First-principles data

compound & symmetry & functional & result \\
\hline
Lu$_{2}$La$_{3}$Ge$_{3}$ & P6$_{3}$/mcm, No. 193 & r2SCAN & cell volume V 437.0 Å³; number of formula units Z 2 \\
Cu$_{3}$Sc$_{3}$SeS$_{5}$ & P31m, No. 157 & r2SCAN & cell volume V 223.3 Å³; number of atoms in the cell 12; volume per atom 18.61 Å³ \\
TiBiTe2 & P-6m2 & r2SCAN & cell volume V (4 atoms) 119.2 Å³ \\
Cd$_{3}$Sr & P6$_{3}$/mmc, No. 194 & r2SCAN & cell volume V (Z = 2) 219.8 Å³ \\
Al$_{5}$W & P6$_{3}$22, No. 182 & EAM (force field) & cell volume V (12 atoms) 202.6 Å³; volume per atom 16.89 Å³ \\
Ge$_{3}$As$_{2}$O$_{9}$ & P6$_{3}$/m, No. 176 & r2SCAN & cell volume V (Z = 2) 422.8 Å³; volume per atom 15.10 Å³ \\
BaMg6Zn3 & P21/m & r2SCAN & cell volume V 462.8 Å³; number of atoms in the cell 20 \\
Ti$_{5}$Mn$_{3}$Y$_{3}$Ca$_{5}$O$_{24}$ & P1, No. 1 & r2SCAN+U & cell volume V 449.2 Å³; number of atoms in the cell 40 \\
Ta$_{2}$AlO$_{6}$ & P4$_{2}$/mnm, No. 136 & r2SCAN & cell volume V (Z = 2) 192.4 Å³ \\
Cu2CdSiS4 & Pmn21 & PBEsol & cell volume V (16 atoms) 298.4 Å³ \\
HgMgO$_{2}$ & P3m1, No. 156 & PBEsol & cell volume V 57.60 Å³; number of formula units Z 1; volume per atom 14.40 Å³ \\
Ga$_{2}$ScBaO$_{6}$ & R$\bar{3}$, No. 148 & PBEsol & cell volume V (hexagonal axes) 443.6 Å³; number of atoms in the cell 30; volume per atom 14.79 Å³ \\
Ag$_{3}$NbMg$_{2}$ & P4/mmm, No. 123 & HSE06 & cell volume V (6 atoms) 107.4 Å³ \\
Rh$_{2}$NiScB$_{2}$ & Cccm, No. 66 & r2SCAN-L & cell volume V 288.8 Å³; number of atoms in the cell 24 \\
rutile-type manganese(II) fluoride & - & r2SCAN & cell volume V 78.00 Å³; number of formula units Z 2 \\
Ge5Si7 & P3m1 & GFN1-xTB (tight binding) & cell volume V 274.9 Å³; number of atoms in the cell 12; volume per atom 22.91 Å³ \\
AgCu & P4/mmm & r2SCAN & cell volume V 28.86 Å³; number of atoms in the cell 2 \\
Pb$_{2}$Na$_{3}$Cl$_{7}$ & Cm, No. 8 & PBEsol & cell volume V (Z = 2) 596.9 Å³ \\
PbRbSbBr$_{2}$Cl$_{4}$ & C2, No. 5 & PET-MAD-S 1.6 (machine-learned potential) & cell volume V 670.0 Å³; number of formula units Z 2; volume per atom 37.22 Å³ \\
Se & C2/c & r2SCAN+D3(BJ) & cell volume V (64 atoms) 1881 Å³ \\
MgCs$_{2}$H$_{4}$ & I4/mmm, No. 139 & PET-OMat-S+D3(BJ) (machine-learned potential) & cell volume V 264.3 Å³; number of formula units Z 2 \\
MgScInC2 & P-4m2 & rSCAN & cell volume V 80.16 Å³; number of atoms in the cell 5 \\
MgNaKGeO$_{4}$ & I$\bar{4}$, No. 82 & PBEsol & cell volume V (Z = 2) 224.5 Å³ \\
AgCu3V4O12 & Im-3 & r2SCAN & cell volume V 381.2 Å³; number of atoms in the cell 40 \\